First-principles data

[r2SCAN+rVV10] Ru(HF2)F3 [C2/c]: cell volume (28 atoms) = 328.4 Å³